With MACE-MPA-0 (machine-learned potential), we obtain for Rb6AuCuO2 in P-6m2 an arithmetic mean of the Voigt and Reuss shear moduli of 5.03 GPa, an E_VRH of 12.97 GPa, a C11 of 18.00 GPa, a C12 of 6.17 GPa, a C13 of 4.14 GPa and a C33 of 28.92 GPa.
With PBEsol, we obtain for beta-cristobalite silica in I-42d ((001) in-plane biaxial strain of -3%) an arithmetic mean of the Voigt and Reuss shear moduli of 29.69 GPa, an E_VRH of 64.59 GPa, a C11 of 78.41 GPa, a C12 of -32.30 GPa and a C13 of 19.26 GPa. Experimentally, unstrained SiO2 (amorphous, glass) has a shear modulus of 31 GPa. Experimentally, unstrained SiO2 (amorphous, silica glass) has a Young's modulus of 69 GPa (fibre).